formula & symmetry & method & computed E_g (one spin channel) [eV] \\
\hline
YMnSe3 & Pnma & hybrid DFT (HSE06) & 1.13 \\
NiPtNbO6 & P42nm & hybrid DFT (HSE06) & 2.76 \\
orthorhombic La4Ni3O10 & Cmce, orthorhombic & hybrid DFT (HSE06) & 3.66 \\
RbBa2Os3O12 & R-3m & hybrid DFT (HSE06) & 1.64 \\
trigonal Al3S14Y6 & P3, trigonal & hybrid DFT (HSE06) & 3.49 \\